Simulation summary

Within HSE06 with spin-orbit coupling, Bi2As2S3 (R-3m) is found to have an inversion energy by HSE06 (negative if inverted) of -1.23 eV, a band gap by HSE06 with spin-orbit coupling of 0.19 eV and a topological band gap by HSE06 of 0.00 eV.